| crystal | space group | functional | result |
|---|---|---|---|
| Ba2LaMn3O7 | Pmmm | r²SCAN, quasi-harmonic to first order, at constant pressure, with the electrons' part, if any | Cp(300 K) from r2SCAN 286 J/(mol K) |
| GeSi2O6 | C2/c | r2SCAN meta-GGA | S_vib(50 K) 12.6 J/(mol K); S_vib(100 K) 37.8 J/(mol K); S_vib(200 K) 92.7 J/(mol K); S_vib(298 K) 142.2 J/(mol K); S_vib(600 K) 259.2 J/(mol K); S_vib(1000 K) 361.8 J/(mol K) |
| Mg4RhBi | C2/c | r2SCAN meta-GGA | E_above_hull 66 meV/atom; cohesive energy per atom 2.72 eV/atom; density of states at the Fermi level 0.30 per eV per atom; γ_bare 4.20 mJ/(mol K²); theoretical density 4.62 g/cc; ΔHf (incl. SOC) -0.281 eV/atom |
| Sc2Pd3Al9 | C2/c | r2SCAN meta-GGA | E_above_hull 13 meV/atom; cohesive energy per atom 4.45 eV/atom; density of states at the Fermi level 0.32 per eV per atom; γ_bare 10.6 mJ/(mol K²); theoretical density 4.77 g/cc |